Ba(PF<sub>6</sub>)<sub>2</sub> (space group P1) by r²SCAN+rVV10 -> E_above_hull 0.0 meV atom⁻¹, E<sub>coh</sub> per atom 4.51 eV per atom, ρ 3.58 g/cm^3
Ag<sub>2</sub>MgO<sub>4</sub> (space group I4<sub>1</sub>/a) by r2SCAN -> n(Ag 4d) per atom summed over filled states 9.1, barycentre of the filled part of the Ag 4d band referenced to the valence band edge E<sub>v</sub> -4.08 eV, n(O 2p) per atom summed over filled states 5.0, barycentre of the filled part of the O 2p band referenced to the valence band edge E<sub>v</sub> -2.16 eV
Dy<sub>3</sub>Ni<sub>19</sub>B<sub>10</sub> (space group C2/m) by r2SCAN -> maximum ρλ over the transport axes 26.6 ×10⁻¹⁶ Ω m²
M-fergusonite LuNbO<sub>4</sub> by r2SCAN -> highest polar longitudinal optical phonon frequency 842 cm^-1